Calculated properties

When Cs2AgRuCl6 (Fm-3m, #225) is calculated with r2SCAN+rVV10, the n-type DOS effective mass is 7.0 m_e, the effective density of states in the conduction band at 300 K is 4.6e+20 cm⁻³, the separation between the lowest conduction band and the next one of the same spin is 0.11 eV, the hole effective mass is 10 m_e, the density-of-states mass md* for holes is 11 m_e and the VB effective density of states at 300 K is 9.5e+20 cm⁻³.
We ran r2SCAN+U on YNiNpO6 (P-31c, #163) and found that its n-type DOS effective mass is 43 m_e, its effective density of states in the conduction band at 300 K is 7.2e+21 cm⁻³, its separation between the lowest conduction band and the next one of the same spin is 0.02 eV, its hole effective mass is 14 m_e, its density-of-states mass md* for holes is 18 m_e and its VB effective density of states at 300 K is 1.9e+21 cm⁻³.
When K4LaNp3O12 (Im-3m, #229) is calculated with r2SCAN, the n-type DOS effective mass is 1.7 m_e, the effective density of states in the conduction band at 300 K is 5.7e+19 cm⁻³, the separation between the lowest conduction band and the next one of the same spin is 0.01 eV, the energy distance to the bottom of the conduction band of opposite spin is 0.23 eV, the hole effective mass is 10 m_e and the density-of-states mass md* for holes is 7.0 m_e.
When Tl3Np2PuSe6 (C2/m) is calculated with r2SCAN+rVV10, the n-type DOS effective mass is 5.1 m_e, the effective density of states in the conduction band at 300 K is 2.9e+20 cm⁻³, the separation between the lowest conduction band and the next one of the same spin is 0.07 eV, the hole effective mass is 1.0 m_e, the density-of-states mass md* for holes is 1.5 m_e and the VB effective density of states at 300 K is 4.8e+19 cm⁻³.